When Zn<sub>2</sub>SeTe (space group #156) is calculated with LDA, the cell volume is 98.25 Å³, the number of formula units Z is 1 and the volume per atom is 24.56 Å³.

When celestine (strontium sulfate) is calculated with HSE06, the cell volume (Z = 4) is 313.2 Å³ and the volume per atom is 13.05 Å³.

When MnCu<sub>11</sub>La<sub>12</sub>O<sub>36</sub> (space group #2) is calculated with HSE06, the cell volume is 688.2 Å³ and the number of formula units Z is 1.

We ran r2SCAN on CuNaSi<sub>6</sub>As<sub>6</sub> (space group #10) and found that its cell volume is 343.6 Å³ and its number of atoms in the cell is 14.